DFT results

r2SCAN predicts that LaGdO2Te in I4mm has a net magnetization of 0.00 Bohr magnetons per atom.

r2SCAN+U gives In2AlCrO6 in R3 a net magnetization of 0.30 Bohr magnetons per atom.

PBE predicts that Rh2VSn in I4/mmm has a net magnetization of 0.32 Bohr magnetons per atom.

r2SCAN predicts that La4Y3 in I4/mmm has a net magnetization of 0.09 Bohr magnetons per atom.

optB88-vdW gives Ba2NiAs2 in I4/mmm a net magnetization of 0.24 Bohr magnetons per atom.

r2SCANh gives ordered Ba0.5Sr0.5TiO3 in P4mm a net magnetization of 0.00 Bohr magnetons per atom.

r2SCAN+U+rVV10 gives Tl2MnCl5 in Cm a net magnetization of 0.50 Bohr magnetons per atom.

r2SCAN+rVV10 predicts that trigonal Te has a net magnetization of 0.00 Bohr magnetons per atom.